Computed values

Compound  Space group  System  Functional  Result
Sr5NpN5  C2  -  DFT-r2SCAN  electron count per formula unit in the interstitial region 0.39
monoclinic ZrO2  P21/c  Ge on Zr's site next to Hf on Zr's site  PBE0  association energy (Ge$_{\mathrm{Zr}}$[+] + Hf$_{\mathrm{Zr}}$[0] -> (Ge$_{\mathrm{Zr}}$–Hf$_{\mathrm{Zr}}$)[+], positive means attraction) 0.02 eV; association energy (Ge$_{\mathrm{Zr}}$[0] + Hf$_{\mathrm{Zr}}$[0] -> (Ge$_{\mathrm{Zr}}$–Hf$_{\mathrm{Zr}}$)[0], positive means attraction) 0.01 eV; association energy (Ge$_{\mathrm{Zr}}$[2−] + Hf$_{\mathrm{Zr}}$[0] -> (Ge$_{\mathrm{Zr}}$–Hf$_{\mathrm{Zr}}$)[2−], positive means attraction) 0.02 eV